Computed values

Q: What does LDA give for tetragonal Sc$_{2}$PdAl$_{8}$ (P4/mmm)?
A: The cell volume V (11 atoms) is 181.4 Å³ and the volume per atom is 16.49 Å³.

Q: What does r2SCAN give for orthorhombic Mg$_{3}$S$_{2}$Se (Imm2)?
A: The cell volume V (Z = 2) is 284.6 Å³.

Q: What does r2SCAN give for tetragonal PrMg$_{2}$ (P4/nmm)?
A: The cell volume V (Z = 4) is 326.9 Å³.

Task: estimate the r2SCAN result for rhombohedral PtCu$_{6}$ (R-3m).
Answer: cell volume V (hexagonal axes) 254.3 Å³, number of formula units Z 3 and volume per atom 12.11 Å³

Task: estimate the SevenNet-0 (machine-learned potential) result for tetragonal Na$_{2}$PtH$_{4}$ (I4/mmm).
Answer: cell volume V 185.8 Å³ and number of atoms in the cell 14

Task: estimate the PET-OMat-S (machine-learned potential) result for hexagonal Ti$_{4}$SiPd (P-6m2).
Answer: cell volume V (6 atoms) 95.27 Å³

Q: What does r2SCAN give for IrAgIn4 (I4/mcm)?
A: The cell volume V (24 atoms) is 508.8 Å³.

Task: estimate the revPBE result for cubic In$_{3}$AlN$_{4}$ (P-43m).
Answer: cell volume V 119.6 Å³, number of formula units Z 1 and volume per atom 14.95 Å³

Q: What does vdW-DF3-opt2 give for IrSbS (Pca21)?
A: The cell volume V is 224.4 Å³ and the number of atoms in the cell is 12.

Q: What does SevenNet-l3i5 (machine-learned potential) give for cubic Ba$_{6}$SnO$_{8}$ (Fm-3m)?
A: The cell volume V (Z = 4) is 1300 Å³.

Task: estimate the r2SCAN result for monoclinic Nb$_{5}$VN$_{3}$ (Cm).
Answer: cell volume V 233.6 Å³ and number of formula units Z 2

Q: What does r²SCAN+rVV10 give for tetragonal LaBiSe (P4/nmm)?
A: The cell volume V (6 atoms) is 175.8 Å³.